Calculated properties

| formula | system | method | relaxation energy (hole capture at charge -1) [eV] | mean phonon energy (hole capture at charge -1) [meV] | lower bound on the Huang Rhys factor (hole capture at charge -1) | emission width at 300 K (hole capture at charge -1) [eV] |
|---|---|---|---|---|---|---|
| 1T-hafnium(IV) sulfide | Mo-on-Hf substitution | DD-RSH-CAM | 0.36 | 34 | 10.9 | 0.34 |